LiCl(100) on an In4Sn3O12(001) substrate | r²SCAN+rVV10 with HSE06 band edges | valence band offset ΔE_v (positive if lower in the substrate): -0.348 eV | conduction band offset ΔE_c (positive if lower in the substrate): 4.77 eV